[r²SCAN] KPtAgH₆ in P312: VB1–VB2 splitting = 0.00 eV
[r²SCAN] GaSiF₅ in Immm: VB1–VB2 splitting = 1.94 eV
[r²SCAN] Bi₆ScNb₃O₁₈ in P1: VB1–VB2 splitting = 0.01 eV
[r2SCAN+rVV10] Rb₃AcO₃ in Imma: VB1–VB2 splitting = 0.06 eV
[r²SCAN] AgSbS₂ in P2/c: VB1–VB2 splitting = 0.00 eV
[r²SCAN] Cu₂GaBS₄ in I4̄: VB1–VB2 splitting = 0.10 eV
[r²SCAN] CaC₄O₄ in I4₁/amd: VB1–VB2 splitting = 0.00 eV
[r²SCAN] K₃Ca₂H₇ in I4/mmm: VB1–VB2 splitting = 0.01 eV
[r2SCAN+rVV10] C₁₅H₁₃FN₂S in P1̄: VB1–VB2 splitting = 0.10 eV
[r²SCAN] LiSr2BiS4 in Imma: VB1–VB2 splitting = 0.03 eV
[r2SCAN+rVV10] CsTl₂Sn₂Cl₇ in Imm2: VB1–VB2 splitting = 0.39 eV
[r2SCAN+rVV10] C₆H₆ONBr in P2₁: VB1–VB2 splitting = 0.00 eV
[r²SCAN] TbTmCF₂ in P3m1: VB1–VB2 splitting = 0.00 eV
[r2SCAN+rVV10] CsBa₂Br₅ in P2₁/c: VB1–VB2 splitting = 0.00 eV
[r²SCAN] SiO₂ in Ibam: VB1–VB2 splitting = 0.00 eV
[r2SCAN+rVV10] C₁₇H₁₁Br₂NO₂ in P1̄: VB1–VB2 splitting = 0.15 eV
[r2SCAN+rVV10] Tl4GeSiSe6 in P1: VB1–VB2 splitting = 0.04 eV
[r2SCAN+rVV10] MgSnAsP in Cc: VB1–VB2 splitting = 0.05 eV
[r²SCAN] YZnInS₃ in Cmcm: VB1–VB2 splitting = 0.83 eV
[r²SCAN] RbY₃F₁₀ in Fm3̄m: VB1–VB2 splitting = 0.00 eV
[r2SCAN+rVV10] Cs₄Au₂BiP in Amm2: VB1–VB2 splitting = 0.75 eV
[r2SCAN+rVV10] Pb₃SnBr₆Cl₂ in C2/m: VB1–VB2 splitting = 0.75 eV
[r²SCAN] GeO₂ in Fddd: VB1–VB2 splitting = 0.00 eV
[r2SCAN+rVV10] IrTe₆Br₃ in R3̄c: VB1–VB2 splitting = 0.00 eV